DFT results

According to DFT-r2SCAN, Au3CaGa3 in P2_1/m, No. 11 has a CIE L* of 86, a redness (a*) of 2, a colour coordinate b* of 6 and a C* value in CIELAB color space of 6.
At the DFT-r2SCAN level, Nb2VFe in P4/mmm shows a CIE L* of 81, a redness (a*) of 0.00, a colour coordinate b* of 0.00 and a C* value in CIELAB color space of 1.
At the DFT-r2SCAN level, AlIrZn2 in I4/mmm, No. 139 shows a CIE L* of 71, a redness (a*) of 1, a colour coordinate b* of -4 and a C* value in CIELAB color space of 4.
At the DFT-r2SCAN level, Ir3Sc2Si5 in Ibam, No. 72 shows a CIE L* of 71, a redness (a*) of 3, a colour coordinate b* of -2 and a C* value in CIELAB color space of 3.
According to DFT-r2SCAN, CrGeRu2 in P4/mmm, No. 123 has a CIE L* of 79, a redness (a*) of 2, a colour coordinate b* of 3 and a C* value in CIELAB color space of 3.
At the DFT-r2SCAN level, Ca3Cu7Mg2 in R-3m, No. 166 shows a CIE L* of 87, a redness (a*) of 3, a colour coordinate b* of 12 and a C* value in CIELAB color space of 12.
At the DFT-r2SCAN level, PtY2Zn5 in Cmcm, No. 63 shows a CIE L* of 86, a redness (a*) of -1, a colour coordinate b* of 15 and a C* value in CIELAB color space of 15.
At the DFT-r2SCAN level, LiRh3Cd4 in I4/mmm shows a CIE L* of 79, a redness (a*) of 2, a colour coordinate b* of 9 and a C* value in CIELAB color space of 9.
According to DFT-r2SCAN, C3Lu2Mo2 in C2/m, No. 12 has a CIE L* of 73, a redness (a*) of -1, a colour coordinate b* of 3 and a C* value in CIELAB color space of 3.
According to r2SCAN+rVV10, AgCoTe4 in C2/m, No. 12 has a CIE L* of 82, a redness (a*) of -2, a colour coordinate b* of 4 and a C* value in CIELAB color space of 5.
At the DFT-r2SCAN level, B3Nb2 in Cmcm, No. 63 shows a CIE L* of 78, a redness (a*) of 0.00, a colour coordinate b* of 3 and a C* value in CIELAB color space of 3.
At the DFT-r2SCAN level, Ca5Pd in Pmma shows a CIE L* of 86, a redness (a*) of -2, a colour coordinate b* of 14 and a C* value in CIELAB color space of 14.
According to DFT-r2SCAN, vanadium disilicide in I4/mmm, No. 139 has a CIE L* of 72, a redness (a*) of -5, a colour coordinate b* of -2 and a C* value in CIELAB color space of 5.
According to DFT-r2SCAN, ZnIn4Ga5 in C2 has a CIE L* of 95, a redness (a*) of 0.00, a colour coordinate b* of 0.00 and a C* value in CIELAB color space of 0.00.
At the DFT-r2SCAN level, GaLa2Pt3 in Fmmm, No. 69 shows a CIE L* of 72, a redness (a*) of 3, a colour coordinate b* of -2 and a C* value in CIELAB color space of 3.
At the DFT-r2SCAN level, MgTaB4 in P6/mmm shows a CIE L* of 75, a redness (a*) of 1, a colour coordinate b* of 9 and a C* value in CIELAB color space of 9.
According to DFT-r2SCAN, AgOY in Cmce, No. 64 has a CIE L* of 72, a redness (a*) of -1, a colour coordinate b* of 12 and a C* value in CIELAB color space of 12.
According to DFT-r2SCAN, niobium dioxide in C2, No. 5 has a CIE L* of 54, a redness (a*) of -7, a colour coordinate b* of 5 and a C* value in CIELAB color space of 8.
According to DFT-r2SCAN, InPd3Pt2 in P2_1/m, No. 11 has a CIE L* of 84, a redness (a*) of 0.00, a colour coordinate b* of 5 and a C* value in CIELAB color space of 5.
According to DFT-r2SCAN, Pt6CuZn5 in Immm has a CIE L* of 80, a redness (a*) of 0.00, a colour coordinate b* of 4 and a C* value in CIELAB color space of 4.
At the r2SCAN+rVV10 level, IrS6Ta2 in C2/m, No. 12 shows a CIE L* of 62, a redness (a*) of 1, a colour coordinate b* of -7 and a C* value in CIELAB color space of 7.
At the DFT-r2SCAN level, Ca2IrPt3Ga4 in P-4m2 shows a CIE L* of 83, a redness (a*) of -2, a colour coordinate b* of 4 and a C* value in CIELAB color space of 5.
At the DFT-r2SCAN level, La2MgZn3Ge4 in P-4m2 shows a CIE L* of 79, a redness (a*) of 0.00, a colour coordinate b* of -2 and a C* value in CIELAB color space of 2.
At the DFT-r2SCAN level, Ni4P2Y in P4_2/mnm, No. 136 shows a CIE L* of 74, a redness (a*) of 3, a colour coordinate b* of 8 and a C* value in CIELAB color space of 8.
At the DFT-r2SCAN level, Ag2BrF2 in Immm, No. 71 shows a CIE L* of 76, a redness (a*) of -7, a colour coordinate b* of 29 and a C* value in CIELAB color space of 30.
According to DFT-r2SCAN, BiPd3Sr2 in R-3m, No. 166 has a CIE L* of 81, a redness (a*) of -2, a colour coordinate b* of 7 and a C* value in CIELAB color space of 7.
According to DFT-r2SCAN, Bi2Si2Ti5 in Cmce, No. 64 has a CIE L* of 73, a redness (a*) of 0.00, a colour coordinate b* of 3 and a C* value in CIELAB color space of 3.
According to DFT-r2SCAN, Y3Ge3Si2 in P-62m has a CIE L* of 79, a redness (a*) of 0.00, a colour coordinate b* of -2 and a C* value in CIELAB color space of 2.
At the DFT-r2SCAN level, AlGe3Ru4 in P4/mmm, No. 123 shows a CIE L* of 72, a redness (a*) of 0.00, a colour coordinate b* of -6 and a C* value in CIELAB color space of 6.
At the DFT-r2SCAN level, Ca2In2Ni in C2/m, No. 12 shows a CIE L* of 82, a redness (a*) of 0.00, a colour coordinate b* of 4 and a C* value in CIELAB color space of 4.
According to DFT-r2SCAN, CCoCuSc2 in P4/mmm, No. 123 has a CIE L* of 73, a redness (a*) of -3, a colour coordinate b* of 1 and a C* value in CIELAB color space of 3.
According to DFT-r2SCAN, TiTa6Mo2 in C2/m has a CIE L* of 77, a redness (a*) of 3, a colour coordinate b* of 1 and a C* value in CIELAB color space of 3.